- K2Mg2AsP [P4mm], O on As's site: HSE06 (+/0) level relative to the valence band maximum 1.74 eV, (+/0) level's depth below the conduction band minimum 0.53 eV
- monoclinic BiNbO4 [C2/c]: r²SCAN+rVV10 formation energy from the elements -2.34 eV per atom
- tetragonal AgBi2NaS4 [I-4m2]: r²SCAN shifted to the HSE06 gap n_o(589 nm) 4.46, n_c(589 nm) 3.75
- monoclinic BaO3S [Pm]: r2SCAN maximum longitudinal piezoelectric modulus e 0.29 C m⁻², maximum k_t² 1.6 %